crystal, space group, theory, cell volume (16 atoms) [Å³]
FePt6Pd, No. 139, DFT-PBEsol, 233.4